{"compound": "Ta3Ni5", "space_group": "Cmmm", "method": "PET-OMat-S (machine-learned potential)", "frequency of the lowest Γ-point optical mode (negative values denote imaginary frequencies) [cm^-1]": 96.73}
{"compound": "Ge3Si2", "space_group": "R-3m", "method": "PET-OMAD-S (machine-learned potential)", "frequency of the lowest Γ-point optical mode (negative values denote imaginary frequencies) [cm^-1]": 47.73}
{"compound": "Ba2IrO4", "space_group": "I4/mmm", "system": "-0.5% biaxial strain in the (110) plane", "method": "hybrid DFT (HSE06)", "frequency of the lowest Γ-point optical mode (negative values denote imaginary frequencies) [cm^-1]": 94.61}
{"compound": "EuOH", "space_group": "R-3m", "system": "under biaxial strain of -4.5% in the (0001) plane", "method": "PET-OMat-S (machine-learned potential)", "frequency of the lowest Γ-point optical mode (negative values denote imaginary frequencies) [cm^-1]": 90.80}
{"compound": "Hf3C2N", "space_group": "I4/mmm", "method": "DFT (PBEsol)", "frequency of the lowest Γ-point optical mode (negative values denote imaginary frequencies) [cm^-1]": 135.9, "e-ph resistivity at room temperature (I ∥ ab) [μΩ-cm]": 12.18, "300 K lattice-scattering resistivity along c [μΩ-cm]": 12.19, "electron-phonon mass enhancement parameter λ": 0.365, "average distance an electron travels between collisions at room temperature [nm]": 11.79}
{"compound": "ScZrP2", "space_group": "R-3m", "method": "DFT (PBEsol)", "frequency of the lowest Γ-point optical mode (negative values denote imaginary frequencies) [cm^-1]": 181.1}
{"compound": "Ti2W", "space_group": "I4/mmm", "system": "under biaxial strain of -1.5% in the (001) plane", "method": "DFT (PBEsol)", "frequency of the lowest Γ-point optical mode (negative values denote imaginary frequencies) [cm^-1]": 179.6}
{"compound": "Sc6Ga2N", "space_group": "Fm-3m", "method": "PET-OMat-S (machine-learned potential)", "frequency of the lowest Γ-point optical mode (negative values denote imaginary frequencies) [cm^-1]": 77.09}
{"compound": "La3Pb2Ga", "space_group": "P-3m1", "method": "PET-MAD-S 1.6 (machine-learned potential)", "frequency of the lowest Γ-point optical mode (negative values denote imaginary frequencies) [cm^-1]": -32.06}
{"compound": "Mn4Co3Ni", "space_group": "P4/mmm", "method": "MACE-MPA-0 (machine-learned potential)", "frequency of the lowest Γ-point optical mode (negative values denote imaginary frequencies) [cm^-1]": 110.9}
{"compound": "RuIn2", "space_group": "P4/mmm", "method": "hybrid DFT (HSE06)", "frequency of the lowest Γ-point optical mode (negative values denote imaginary frequencies) [cm^-1]": 91.97}
{"compound": "FrLiCuPo2", "space_group": "I-4m2", "method": "DFT (r2SCAN)", "frequency of the lowest Γ-point optical mode (negative values denote imaginary frequencies) [cm^-1]": 44.03}
{"compound": "CaNi4O8", "space_group": "R-3m", "system": "under biaxial strain of +1.5% in the (0001) plane", "method": "DFT (PBEsol)", "frequency of the lowest Γ-point optical mode (negative values denote imaginary frequencies) [cm^-1]": 139.3}
{"compound": "InGa5P6", "space_group": "Pmm2", "method": "PET-OMat-S (machine-learned potential)", "frequency of the lowest Γ-point optical mode (negative values denote imaginary frequencies) [cm^-1]": 59.31}
{"compound": "Cu3N", "space_group": "Pm-3m", "system": "+3% uniaxial strain along [111]", "method": "DFT (PBEsol)", "frequency of the lowest Γ-point optical mode (negative values denote imaginary frequencies) [cm^-1]": 77.21}
{"compound": "NaTaOCl4", "space_group": "C2", "system": "under biaxial strain of -0.8% in the (100) plane", "method": "MACE-MPA-0+D3(BJ) (machine-learned potential)", "frequency of the lowest Γ-point optical mode (negative values denote imaginary frequencies) [cm^-1]": -48.99}
{"compound": "TiMoGe2Si2", "space_group": "Amm2", "method": "CHGNet 0.3.0 (machine-learned potential)", "frequency of the lowest Γ-point optical mode (negative values denote imaginary frequencies) [cm^-1]": -48.85}
{"compound": "MgCd5S2Te4", "space_group": "P3m1", "system": "at p = 3 GPa", "method": "DFT (r2SCAN)", "frequency of the lowest Γ-point optical mode (negative values denote imaginary frequencies) [cm^-1]": 15.92}
{"compound": "AuSn2", "space_group": "Pnnm", "system": "under biaxial strain of +4.5% in the (010) plane", "method": "BEEF-vdW", "remark": "doubtful: it relaxed to a cell whose proportions differ from the given one's by over 8%", "frequency of the lowest Γ-point optical mode (negative values denote imaginary frequencies) [cm^-1]": 30.80}
{"compound": "LuRu2RhB2", "space_group": "Cmmm", "method": "DFT (PBEsol)", "frequency of the lowest Γ-point optical mode (negative values denote imaginary frequencies) [cm^-1]": 50.80}
{"compound": "Ca2PtP", "space_group": "Amm2", "method": "hybrid DFT (HSE06)", "frequency of the lowest Γ-point optical mode (negative values denote imaginary frequencies) [cm^-1]": 70.64}
{"compound": "Ga2Te2BrI", "space_group": "Cm", "method": "HSE06+D3", "frequency of the lowest Γ-point optical mode (negative values denote imaginary frequencies) [cm^-1]": 29.91}
{"compound": "Ta5Cr", "space_group": "P4/mmm", "method": "SevenNet-l3i5 (machine-learned potential)", "frequency of the lowest Γ-point optical mode (negative values denote imaginary frequencies) [cm^-1]": 52.06}
{"compound": "Na2CdOTe", "space_group": "P4/mmm", "method": "DFT (PBEsol)", "frequency of the lowest Γ-point optical mode (negative values denote imaginary frequencies) [cm^-1]": 14.18, "reflectivity at 589 nm [%]": 26.77, "n at 589 nm": 2.964, "extinction coefficient at 589 nm": 0.689, "n at 193 nm": 1.537, "extinction coefficient at 193 nm": 1.469}
{"compound": "Cd3Hg2S4Te", "space_group": "Imm2", "system": "at p = 2 GPa", "method": "N12", "frequency of the lowest Γ-point optical mode (negative values denote imaginary frequencies) [cm^-1]": 22.67}
{"compound": "Ir2In2B", "space_group": "Immm", "system": "at p = 1.5 GPa", "method": "DFT (PBEsol)", "frequency of the lowest Γ-point optical mode (negative values denote imaginary frequencies) [cm^-1]": 77.81}
{"compound": "open-framework Si (Si24)", "space_group": "Cmcm", "method": "SevenNet-0 (machine-learned potential)", "frequency of the lowest Γ-point optical mode (negative values denote imaginary frequencies) [cm^-1]": 53.10}
{"compound": "Li2BaTiO4", "space_group": "I-42m", "method": "DFT (r2SCAN)", "frequency of the lowest Γ-point optical mode (negative values denote imaginary frequencies) [cm^-1]": 140.5, "relative permittivity ε_r (electronic contribution, averaged over directions)": 3.489, "n_∞ (orientational average)": 1.868, "birefringence (n_e − n_o)": 0.033}
{"compound": "HfRuI6", "space_group": "P-31m", "system": "+1.5% biaxial strain parallel to (0001), zero out-of-plane strain", "method": "rVV10", "frequency of the lowest Γ-point optical mode (negative values denote imaginary frequencies) [cm^-1]": -50.31}
{"compound": "Hf5Ir4Pd", "space_group": "P4/mmm", "method": "PET-MAD-S 1.6 (machine-learned potential)", "frequency of the lowest Γ-point optical mode (negative values denote imaginary frequencies) [cm^-1]": 30.37}
{"compound": "CaV2O6", "space_group": "C2/m", "system": "uniaxial [001] strain of -0.5%", "method": "DFT (PBEsol)", "frequency of the lowest Γ-point optical mode (negative values denote imaginary frequencies) [cm^-1]": 95.45, "relative permittivity ε_r (electronic contribution, averaged over directions)": 3.864, "n_∞ (orientational average)": 1.966}
{"compound": "BaMg4Ga2Sn", "space_group": "P4/mmm", "method": "hybrid DFT (HSE06)", "frequency of the lowest Γ-point optical mode (negative values denote imaginary frequencies) [cm^-1]": 81.14}